DFT results

| Crystal | Space group | Case | Functional | Result |
|---|---|---|---|---|
| (110)-oriented Th2Ag surface | I4/mcm | terminated by a half layer of Ag over Th | DFT-r2SCAN | outer atoms move out from slab middle (Ag) -0.05 Å |
| (001)-oriented niobium(III) nitride surface | I4_1md | terminated by Nb over N, from the bulk band edges | DFT-HSE06 | surface ionization energy 5.2 eV |
| Cs2NaMo3F12 | R-3m | - | r2SCAN+U | nearest neighbours (Mo–F) 2.02 Å; nearest neighbours (Na–F) 2.28 Å; nearest neighbours (Cs–F) 3.10 Å |
| SrZnBi2 | Pnma | - | r2SCAN+rVV10 | mean interband ε2 from 800 to 2500 nm 33 |
| Li3AtBr2 | Cc | - | r2SCAN+rVV10 | energy above hull 24 meV/atom; density 3.89 g/cm³; formation energy with spin-orbit coupling -1.472 eV/atom |
| TaNbRu4Rh2 | P4/mmm | - | WC | density of states within about 0.2 eV of the Fermi level 0.959 states/eV per atom |
| Mg2HgI6 | P-1 | - | DFT-HSE06 | calculated band gap 3.5 eV |
| Cd2Zn4S3Se3 | P3m1 | +1% biaxial strain in the (10-10) plane, other dimensions held | DD-RSH-CAM | calculated smallest direct gap 2.126 eV |
| Pd2PtAu | R-3m | - | DFT-r2SCAN | log moment slope with log volume 2.99; hydrostatic bulk modulus 193 GPa |
| magnesium indium telluride | R-3m | - | r2SCAN+rVV10 | hole mass (in the ab plane) 0.94 m_e; hole mass (along c) 43 m_e |
| Sc2InS | R-3m | - | PET-OMat-S (machine-learned potential) | elastic constant C44 46.68 GPa; Poisson's ratio (Hill average) 0.288; longitudinal speed of sound in a polycrystal 5.075 km/s; transverse speed of sound in a polycrystal 2.769 km/s; elastic Debye temperature 332.6 K |
| TiNb3C2N2 | I4/mmm | Hf substituting for Nb (next to 2 C and 4 N), 1 in 12 | MACE-MPA-0 (machine-learned potential) | substitution energy -1.9 eV |